DFT results

compound  symmetry  case  theory  remark  result
amorphous La$_{2}$Hf$_{2}$O$_{7}$  -  Na interstitial defect, arithmetic mean over sites  HSE06  this method failed its lab check; a learned potential made the glass; the carrier often lies away from the defect  (0/+1) charge transition level above the VBM 4.54 eV; (0/+1) charge transition level below the CBM 0.80 eV
Ho/AlGaSb$_{2}$(001) Schottky contact  -  -  r2SCAN with HSE06 band edges  this method failed a lab check: a barrier's change between two contacts on one III–V crystal; this method failed a lab check: a barrier's change between two nitrides or other such compounds on Si or Ge; 4f levels left out  n-type Schottky barrier height 0.11 eV; p-type Schottky barrier height 0.74 eV
SbTe  Imm2, no. 44  -  r2SCAN+rVV10  -  shear modulus G 13.0 GPa; tensile modulus 33.8 GPa; Poisson's coefficient ν 0.30; density 6.15 g/cc; bulk modulus −V(∂P/∂V) 25.3 GPa; elastic anisotropy (universal index) 11
NaCuAl$_{2}$Te$_{4}$  C2, no. 5  -  r2SCAN+rVV10  -  enthalpy of formation -0.56 eV atom⁻¹
C$_{15}$H$_{7}$F$_{3}$N$_{2}$OS  P$\bar{1}$, no. 2  -  r2SCAN + spin-orbit coupling  -  magnitude of the valence-band spin splitting 0.00 meV; valence-band spin-splitting coefficient α 0.00 eV Å; magnitude of the conduction-band spin splitting 0.00 meV; coefficient α of the linear-in-k spin splitting in the conduction band 0.00 eV Å
Hf$_{2}$Mn$_{2}$Al  P4/mbm, no. 127  -  r2SCAN  -  electric field gradient (EFG) V$_{zz}$ at hafnium nuclei 10.2 ×10²¹ V/m²; asymmetry parameter of the electric field gradient at Hf 0.92; Hf quadrupolar coupling constant C$_{Q}$ (absolute value) 835 MHz; maximum hafnium nuclear quadrupole resonance (NQR) frequency 163 MHz; electric field gradient (EFG) V$_{zz}$ at manganese nuclei 2.28 ×10²¹ V/m²; asymmetry parameter of the electric field gradient at Mn 0.27
monoclinic HfO2  P21/c  Sr on Hf's site next to Y on Hf's site  PBE0  the host may rearrange around Sr_Hf–Y_Hf(0); the host may rearrange around Sr_Hf–Y_Hf(-1)  (-1/0) charge transition level above the VBM 1.04 eV
LaNi4Sn6  Fmm2  -  r2SCAN  -  real permittivity ε′ at 633 nm 0.04; Im(ε) at 633 nm 22
Ti$_{3}$Te$_{3}$S  P2$_{1}$/m, no. 11  -  r2SCAN  -  PDOS(E$_{F}$) of titanium 3d orbitals per eV per atom of Ti 0.81; PDOS(E$_{F}$) of tellurium 5s orbitals per eV per atom of Te 0.007; PDOS(E$_{F}$) of tellurium 5p orbitals per eV per atom of Te 0.16; PDOS(E$_{F}$) of sulfur 3p orbitals per eV per atom of S 0.032
Ba2TmReO6  Fm-3m  -  r2SCAN  -  interband contribution to ε$_{2}$ at 3 eV 0.04; interband contribution to ε$_{2}$ at 5 eV 4.1
LaGaI$_{4}$  C2/m, no. 12  -  r2SCAN+rVV10  -  lanthanum 5d occupation number per atom 1.7; lanthanum 4f occupation number per atom 0.2; centre of gravity of the occupied La 4f states with respect to the top of the valence band -1.87 eV; gallium 4s occupation number per atom 2.0; centre of gravity of the occupied Ga 4s states with respect to the top of the valence band -3.45 eV; gallium 4p occupation number per atom 1.1
Sc5SnSe4  I4/m  -  r2SCAN  -  PDOS(E$_{F}$) of scandium 3d orbitals per eV per atom of Sc 0.83; PDOS(E$_{F}$) of tin 5s orbitals per eV per atom of Sn 0.006; PDOS(E$_{F}$) of tin 5p orbitals per eV per atom of Sn 0.15; PDOS(E$_{F}$) of selenium 4p orbitals per eV per atom of Se 0.057